First-principles data

[DFT-r2SCAN] BaKF3 in Pm-3m: magnetic moment = 0.00 μB/formula unit
[r2SCAN+rVV10] AgLiTe in F-43m: magnetic moment = 0.00 μB/formula unit
[DFT-HSE06] Cu4NbIn in F-43m (remark: another spin order may be lower): magnetic moment = 1.97 μB/formula unit
[DFT-r2SCAN] CrFe2LuO6 in R3: magnetic moment = 3.0 μB/formula unit
[DFT-r2SCAN] Pt2TlSe3 in P-3m1: magnetic moment = 0.00 μB/formula unit
[DFT-r2SCAN] Ga2SrN2 in R-3m: magnetic moment = 0.00 μB/formula unit
[r2SCAN+U] VTiTlF6 in C2/c: magnetic moment = 0.00 μB/formula unit
[DFT-HSE06] CrSn12 in Im-3 (remark: another spin order may be lower): magnetic moment = 4.03 μB/formula unit
[DFT-r2SCAN] AgMg5 in P-62m: magnetic moment = 0.00 μB/formula unit
[SOGGA11] Pt6Rh2CoSc3 in C2/m (remark: another spin order may be lower): magnetic moment = 1.97 μB/formula unit
[DFT-HSE06] cubic BaTiO3 in Pm-3m: magnetic moment = 0.00 μB/formula unit
[PBE+U] FeCaB3O7 in Cmme: magnetic moment = 0.00 μB/formula unit
[DFT-r2SCAN] LaInO3 in R3c: magnetic moment = 0.00 μB/formula unit
[DFT-r2SCAN] Al3Co4Hf in P4/mmm: magnetic moment = 0.00 μB/formula unit
[TPSS] V2FeS4 in C2/m (remark: other calculations of this phase find no net moment): magnetic moment = 1.98 μB/formula unit
[DFT (LDA)] cubic GaMn3 in Fm-3m: magnetic moment = 0.12 μB/formula unit
[r2SCAN+rVV10] In2BiAsS6 in Cm: magnetic moment = 0.00 μB/formula unit
[DFT-HSE06] TaBi3O7 in C2221: magnetic moment = 0.00 μB/formula unit
[r2SCAN+U+rVV10] MnNp2I8 in C2/m: magnetic moment = 13.00 μB/formula unit
[r2SCAN+U] PuCeLi2Cl8 in P2/m: magnetic moment = 6.0 μB/formula unit
[SCAN+rVV10] MnMg3O4 in Pmmm: magnetic moment = 0.00 μB/formula unit
[r2SCAN+U] Fe4Bi3LaO12 in Pm: magnetic moment = 0.00 μB/formula unit
[vdW-DF-cx] A15 V3Ge: magnetic moment = 0.00 μB/formula unit
[DFT-HSE06] Pb2TeO5 in C2/c: magnetic moment = 0.00 μB/formula unit